MoKP2O7 [P2_1/c] by r2SCAN+U => distance to the convex hull 0.0 meV atom⁻¹, D_calc 3.30 g cm⁻³
TiICl3 [P21/m] by r2SCAN+rVV10 => distance to the convex hull 23 meV atom⁻¹, cohesive energy (E_coh) 3.67 eV/atom, D_calc 2.80 g cm⁻³, ΔH_f (incl. SOC) -1.608 eV/atom
InRb6P3S14 [C2/c] by r2SCAN+rVV10 => distance to the convex hull 0.0 meV atom⁻¹, cohesive energy (E_coh) 3.52 eV/atom, D_calc 2.93 g cm⁻³
Cs3SrMn2Cl9 [P-3m1] by r2SCAN+U+rVV10 => distance to the convex hull 13 meV atom⁻¹, D_calc 3.49 g cm⁻³
cesium bismuthide (Cs3Bi) [Fm-3m] by r2SCAN+rVV10 => distance to the convex hull 0.0 meV atom⁻¹, cohesive energy (E_coh) 1.76 eV/atom, D_calc 5.15 g cm⁻³, ΔH_f (incl. SOC) -0.529 eV/atom [lab value: density = 4.92 g/cm³ (β)]
Ag2MgC2O6 [C2/m] by DFT-r2SCAN => distance to the convex hull 50 meV atom⁻¹, cohesive energy (E_coh) 5.03 eV/atom, D_calc 4.91 g cm⁻³
NiK2F5 [P4/mmm] by r2SCAN+U => distance to the convex hull 1 meV atom⁻¹, D_calc 3.00 g cm⁻³
NaBiPd2F8 [I422] by DFT-r2SCAN => distance to the convex hull 16 meV atom⁻¹, cohesive energy (E_coh) 3.62 eV/atom, D_calc 6.00 g cm⁻³, ΔH_f (incl. SOC) -2.023 eV/atom
BaNa3As2 [Immm] by r2SCAN+rVV10 => distance to the convex hull 31 meV atom⁻¹, cohesive energy (E_coh) 2.74 eV/atom, D_calc 3.66 g cm⁻³
YDyRb2Se4 [P2/m] by r2SCAN+rVV10 (remark: 4f levels left out) => distance to the convex hull 0.0 meV atom⁻¹, D_calc 5.10 g cm⁻³
Zn7S2O18H10 [P-1] by DFT-r2SCAN => distance to the convex hull 0.0 meV atom⁻¹, cohesive energy (E_coh) 3.85 eV/atom, D_calc 3.80 g cm⁻³
NaLi2CrCl6 [C2/c] by r2SCAN+U => distance to the convex hull 32 meV atom⁻¹, D_calc 2.28 g cm⁻³
Mo2WSe2S4 [P3m1] by r2SCAN+rVV10 => distance to the convex hull 20 meV atom⁻¹, cohesive energy (E_coh) 5.10 eV/atom, D_calc 6.27 g cm⁻³, ΔH_f (incl. SOC) -0.858 eV/atom
aluminium sulfide (Al2S3) [Cmc2_1] by r2SCAN+rVV10 => distance to the convex hull 15 meV atom⁻¹, cohesive energy (E_coh) 4.59 eV/atom, D_calc 2.55 g cm⁻³ [lab value: Al2S3 (P61): cohesive energy = 4.59 eV per atom (heats of formation); Al2S3 (hexagonal, P63mc): density = 2.37 g/cm³]
AgCuS2O8 [R-3] by DFT-r2SCAN => distance to the convex hull 41 meV atom⁻¹, cohesive energy (E_coh) 4.02 eV/atom, D_calc 4.40 g cm⁻³
PaMnBa3S6 [R-3c] by r2SCAN+rVV10 => distance to the convex hull 0.0 meV atom⁻¹, cohesive energy (E_coh) 5.36 eV/atom, D_calc 5.14 g cm⁻³, ΔH_f (incl. SOC) -2.121 eV/atom
La2S6O21 [P-1] by DFT-r2SCAN => distance to the convex hull 0.0 meV atom⁻¹, cohesive energy (E_coh) 4.83 eV/atom, D_calc 3.25 g cm⁻³
KRuBr5 [P-1] by r2SCAN+rVV10 => distance to the convex hull 32 meV atom⁻¹, cohesive energy (E_coh) 2.96 eV/atom, D_calc 4.45 g cm⁻³
Ba4CaF10 [I4/m] by DFT-r2SCAN => distance to the convex hull 31 meV atom⁻¹, cohesive energy (E_coh) 5.43 eV/atom, D_calc 4.68 g cm⁻³
FeRuBr6 [Cm] by r2SCAN+U+rVV10 => distance to the convex hull 18 meV atom⁻¹, D_calc 4.81 g cm⁻³
ordered Rb0.5K0.5GeBr3 [C2/c] by r2SCAN+rVV10 => distance to the convex hull 50 meV atom⁻¹, cohesive energy (E_coh) 3.00 eV/atom, D_calc 3.30 g cm⁻³
MgGeTeO6 [P-31c] by DFT-r2SCAN => distance to the convex hull 0.0 meV atom⁻¹, cohesive energy (E_coh) 4.56 eV/atom, D_calc 5.47 g cm⁻³, ΔH_f (incl. SOC) -1.784 eV/atom
Nd2CeRb3Se6 [C2/m] by r2SCAN+rVV10 (remark: 4f levels left out) => distance to the convex hull 0.0 meV atom⁻¹, D_calc 4.94 g cm⁻³, total magnetization excluding the 4f moments of neodymium 1 μB per formula unit
RbDy2CuSe4 [Cmcm] by r2SCAN+rVV10 (remark: 4f levels left out) => distance to the convex hull 0.0 meV atom⁻¹, D_calc 6.37 g cm⁻³
C3H6K2N10O4 [P-1] by r2SCAN+rVV10 => distance to the convex hull 297 meV atom⁻¹, cohesive energy (E_coh) 4.35 eV/atom, D_calc 1.99 g cm⁻³
C18H16 [P21/c] by r2SCAN+rVV10 => distance to the convex hull 165 meV atom⁻¹, cohesive energy (E_coh) 5.17 eV/atom, D_calc 1.25 g cm⁻³
ScN3H9Cl3 [P-1] by r2SCAN+rVV10 => distance to the convex hull 0.0 meV atom⁻¹, cohesive energy (E_coh) 3.73 eV/atom, D_calc 1.80 g cm⁻³
BiRb2CsCl6 [P2_1/c] by r2SCAN+rVV10 => distance to the convex hull 35 meV atom⁻¹, cohesive energy (E_coh) 3.20 eV/atom, D_calc 3.44 g cm⁻³, ΔH_f (incl. SOC) -1.869 eV/atom
CoNiNa2F6 [P2_1/c] by r2SCAN+U => distance to the convex hull 3 meV atom⁻¹, D_calc 4.01 g cm⁻³
ordered LiTiPtGa0.5Al0.5 [P-4m2] by DFT-r2SCAN => distance to the convex hull 0.0 meV atom⁻¹, cohesive energy (E_coh) 4.69 eV/atom, D_calc 8.72 g cm⁻³, ΔH_f (incl. SOC) -0.897 eV/atom
Pb5Al3F19 [I4cm] by DFT-r2SCAN => distance to the convex hull 2 meV atom⁻¹, cohesive energy (E_coh) 4.70 eV/atom, D_calc 6.62 g cm⁻³, ΔH_f (incl. SOC) -3.091 eV/atom
RhLiK2H6 [P-3m1] by DFT-r2SCAN => distance to the convex hull 0.0 meV atom⁻¹, cohesive energy (E_coh) 2.75 eV/atom, D_calc 2.33 g cm⁻³